Calculated properties

Q: What does r2SCAN+rVV10 give for a-(Al2O3)0.638(HfO2)0.276(Lu2O3)0.086 (remark: a learned potential made the glass; this method failed its lab check; its conductivities tend to be low)?
A: The 600 K thermal conductivity by the Allen-Feldman (AF) method is 1.27 W m-1 K-1.

Task: estimate the r2SCAN+rVV10 result for triclinic C7H5Cl5OTi in No. 2.
Answer: effective mass of electrons at an angle of 25° to the crystallographic b axis 4.9 m_e, electron mass in a direction 18° away from the perpendicular to the b–c plane 13 m_e and electron mass 14° off the c-axis 34 m_e

Q: What does r²SCAN give for hexagonal Zr5CuIn3 in No. 189?
A: The ΔHf is -0.33 eV atom⁻¹.

Q: What does r²SCAN give for tetragonal CeSeF in No. 129?
A: The E_above_hull is 0.0 meV/atom, the cohesive energy is 5.69 eV atom⁻¹ and the density is 6.57 g/cm^3.

Q: What does r²SCAN give for orthorhombic Ca2YGa4 in No. 71 (remark: metallic, and in good metals electrons carry most of the heat)?
A: The B/G is 1.36, the longitudinal elastic wave velocity (vl) is 4.82 km/s, the sound velocity vT (shear mode) is 2.94 km/s, the mean sound velocity vm is 3.24 km/s, the Debye temperature TD is 336 K and the minimum lattice thermal conductivity is 0.72 W m-1 K-1.

Q: What does r²SCAN give for monoclinic CaAl4Si2O10(OH)2 in No. 9?
A: The r2SCAN gap without SOC is 5.50 eV.

Q: What does rVV10 give for trigonal TiGeS2Se2 in No. 164?
A: The wavenumber of the lowest-lying optical phonon at the Brillouin zone centre (negative if imaginary) is 25.35 cm^-1.

Task: estimate the r²SCAN result for a tetragonal PtNi2CuAl4(110) slab in No. 99 (6.2 Å film).
Answer: calculated Eg 0.00 eV

Q: What does r²SCAN give for CsCl-type LaHg (remark: metallic, and in good metals electrons carry most of the heat)?
A: The B/G is 3.20, the longitudinal elastic wave velocity (vl) is 2.88 km/s, the sound velocity vT (shear mode) is 1.35 km/s, the mean sound velocity vm is 1.52 km/s, the Debye temperature TD is 147 K and the minimum lattice thermal conductivity is 0.33 W m-1 K-1.

Q: What does r²SCAN give for orthorhombic Sc3Sb2Te in No. 71?
A: The ħω_p is 3.7 eV, the ⟨v_F²⟩^(1/2) is 0.59 ×10⁶ m/s, the density of states at the Fermi level for both spins is 0.37 per eV per atom, the electron–phonon coupling constant λ is 0.20, the electron–phonon transport coupling constant λtr is 0.25 and the phonon energy at 50% of the integrated transport EPC strength λtr is 21 meV.

Task: estimate the HSE06+SOC result for electrons in AgBiS2 in R-3m.
Answer: thermopower at 600 K for a doping level of 1e+18 cm⁻³ -502 μV K⁻¹, thermopower at 600 K for a doping level of 1e+19 cm⁻³ -334 μV K⁻¹, thermopower at 600 K for a doping level of 1e+20 cm⁻³ -145 μV K⁻¹ and thermopower at 600 K for a doping level of 1e+21 cm⁻³ -54 μV K⁻¹

Q: What does r2SCAN+rVV10 give for triclinic Gd7CoI12 in No. 1?
A: The me* is 34.00 m_e.